GGA-PBEsol predicts that hexagonal hafnium nitride [P-62m] has a density of states N(E) averaged over approximately EF ± 0.2 eV of 0.612 states/eV per atom.
r2SCAN meta-GGA gives triclinic HfBa4N4 [P-1] a ΔHf of -1.04 eV/atom.
r2SCAN meta-GGA gives orthorhombic Ag2La [Imma] a stiffness matrix element C44 of 14.3 GPa, a stiffness matrix element C55 of 16.6 GPa and a stiffness matrix element C66 of 14.0 GPa.
r²SCAN with HSE06 band edges gives a Ba3Ni/a-SiO2 stack (remark: a learned potential made the glass; doubtful) a hole barrier height of 6.537 eV.
r²SCAN+rVV10 predicts that Ba4RhO2 [Cmcm] has a reflectance at a wavelength of 450 nm of 36 %, a reflectance at a wavelength of 550 nm of 44 %, a reflectance at a wavelength of 633 nm of 46 % and a reflectance at a wavelength of 650 nm of 47 %.
r²SCAN+U+rVV10 gives rhombohedral CrGaIn2Br6 [R-3] a net magnetic moment μ of 0.00 μB/atom.
r²SCAN + spin-orbit coupling gives monoclinic SnHgAg2TeSe3 [Cm] (remark: The undoped crystal's own electrons and holes change the coefficient by 10 μV/K or more up to 10¹⁹ per cm³ at 300 K, up to 10²⁰ at 600 K and up to 10²⁰ at 900 K, and the second set's often at heavier doping and lower temperature too. Those values, of which some even have their sign reversed, hang on the gap, and on giving electrons and holes the same relaxation time. r2SCAN can close a real gap. HSE06 gives these bands a gap of 0.23 eV) an undoped Seebeck coefficient along the third-best conducting direction at 300 K of -113 μV K⁻¹, an undoped Seebeck coefficient along the third-best conducting direction at 600 K of -117 μV K⁻¹ and an undoped Seebeck coefficient along the third-best conducting direction at 900 K of -121 μV K⁻¹.
r²SCAN+rVV10 shifted to the HSE06 gap gives tetragonal MgCs2GeTe4 [I-42m] a computed offset of the absorption onset above the band gap of 0.71 eV, an optical absorption edge at 10 μm⁻¹ (direct transitions only) of 2.60 eV, a 589 nm absorption coefficient due to k-conserving transitions of 0.043 per μm and an ideal PCE at 0.5 μm absorber thickness (direct transitions only) of 10.8 %.
r²SCAN + spin-orbit coupling gives electrons in tetragonal LaVO4 [I41/amd] a 600 K Seebeck coefficient when doped to 1e+18 carriers per cubic centimeter of -615 μV K⁻¹, a 600 K Seebeck coefficient when doped to 1e+19 carriers per cubic centimeter of -417 μV K⁻¹, a 600 K Seebeck coefficient when doped to 1e+20 carriers per cubic centimeter of -226 μV K⁻¹ and a 600 K Seebeck coefficient when doped to 1e+21 carriers per cubic centimeter of -77 μV K⁻¹.
r²SCAN+rVV10 gives triclinic C16H12O2S [P-1] a valence-band separation Ev1 − Ev2 of 0.16 eV.
r2SCAN meta-GGA predicts that trigonal CuRaLiF6 [P312] has a nearest-neighbour bond length d(Cu–F) of 1.89 angstrom, a nearest-neighbour bond length d(Li–F) of 2.03 angstrom and a nearest-neighbour bond length d(Ra–F) of 2.67 angstrom.
PET-OMat-S (machine-learned potential) gives an Au_Cu center (site 4 of 4) in monoclinic Al4Cu4Mo3 [Cm] (on 1 of 12 sublattice sites) a substitution energy of -0.02 eV.
r2SCAN meta-GGA gives the Ta_W–V_W center in tungstenite (tungsten disulfide) [P6_3/mmc] (remark: Ta_W–v_W(-3) may not be converged) a (−2/−3) charge transition level above the VBM of 1.05 eV.
r2SCAN meta-GGA gives orthorhombic InGeF5 [Immm] a distance to the convex hull of 145 meV per atom, a cohesion energy of 3.92 eV/atom and a calculated density of 4.08 g cm⁻³.
r2SCAN meta-GGA predicts that tetragonal In5ZnLa [P4/mmm] has a nearest-neighbour bond length d(Zn–In) of 2.86 angstrom, a nearest-neighbour spacing d(In–In) of 3.02 angstrom and a nearest-neighbour bond length d(La–In) of 3.34 angstrom.
HSE06 hybrid DFT predicts that triclinic K2CdSbS4H [P-1] has a computed direct gap Eg^dir of 3.63 eV, a computed Eg (with SOC) of 3.58 eV and a computed minimum direct band gap with spin-orbit coupling of 3.60 eV.